Calculated properties

## Zn2CdTe3 (Cmc21)
PBEsol results
volume of the conventional unit cell (24 atoms): 715.8 Å³

## Na2CdSnS4 (I-4)
optB88-vdW results
volume of the conventional unit cell (16 atoms): 432.2 Å³
volume per atom: 27.01 Å³

## tetradymite-type Bi2Se2Te
HSE06+D3 results
volume of the conventional unit cell (hexagonal axes, Z = 3): 463.7 Å³

## TiNb3Ni4 (I4mm)
HSE06 results
volume of the conventional unit cell (Z = 2): 223.8 Å³